First-principles data

| Crystal | Space group | Functional | Remark | Result |
|---|---|---|---|---|
| CaCuNi | Imma | MS-PBEl | doubtful: it includes the strain energy of another functional's geometry | ΔE_f -0.1 eV per atom |
| Fm-3m CeO2(111) on Fm-3m BaF2(111) | - | r2SCAN+rVV10 | - | work of separation 0.46 J/m^2; closest atomic contact across the interface 2.30 Å; interface dipole (ID) 0.85 eV |